First-principles data

Within PBE, monoclinic PbGe$_9$ in Cm is found to have a mean bond length between the Pb site and its 4 nearest neighbours of 2.721 angstrom.